Ba2RuTaO6 in Fm-3m by MACE-MPA-0 (machine-learned potential) => minimum optical phonon frequency ω_min at the Γ point (imaginary modes negative) 116.0 1/cm
cubic Laves phase LuAl2 in Fd-3m by r2SCAN+rVV10 => net spin moment 0.00 μB/atom
W₃Ni in Pm-3m by r²SCAN => elastic stiffness constant C44 157.1 GPa, direction-averaged ωp 6.773 eV, orientationally averaged ρλ figure of merit 6.912 10⁻¹⁶ Ω m², isotropic Poisson ratio (VRH) 0.370, speed of sound (longitudinal, polycrystalline) 4.788 km s⁻¹, vt (polycrystal) 2.177 km s⁻¹
Li₂CaY₄Cu₃ in P4/mmm by r²SCAN => formation energy per atom -0.09 eV per atom